{"compound": "Y3Cu4As4", "space_group": "Immm, orthorhombic", "method": "r2SCAN meta-GGA", "unit-cell volume (Z = 2) [Å³]": 404.0}
{"compound": "CaAgAs2", "space_group": "P4/nmm, tetragonal", "method": "SOGGA", "cell volume V [Å³]": 161.5, "number of atoms in the cell": 8}
{"compound": "NbMoN2", "space_group": "P-3m1, trigonal", "method": "PET-MAD-S 1.6 (machine-learned potential)", "unit-cell volume [Å³]": 41.68, "number of atoms in the cell": 4}
{"compound": "Mo4Ru5Rh3Co4", "space_group": "Fmm2, orthorhombic", "method": "HSE06 hybrid DFT", "volume of the unit cell (Z = 4) [Å³]": 826.8}
{"compound": "InBiSe2", "space_group": "Pm, monoclinic", "method": "PET-OMAD-S (machine-learned potential)", "cell volume V [Å³]": 213.0, "number of formula units Z": 2, "volume per atom [Å³]": 26.62}
{"compound": "PbSiC2", "space_group": "Pmm2, orthorhombic", "method": "r2SCAN+rVV10", "conventional cell volume (Z = 1) [Å³]": 62.70}
{"compound": "Cu4Cd2Si2Te5S3", "space_group": "P1, triclinic", "method": "r2SCAN meta-GGA", "cell volume [Å³]": 391.5, "number of formula units Z": 1}
{"compound": "Ga2GeO5", "space_group": "Pnnm, orthorhombic", "method": "MACE-MPA-0 (machine-learned potential)", "unit cell volume [Å³]": 410.3, "number of formula units Z": 4, "volume per atom [Å³]": 12.82}